Calculated properties

When Ag6SnSb (Pmm2) is calculated with r²SCAN, the states at Fermi level with spin-orbit coupling is 0.22 per eV per atom.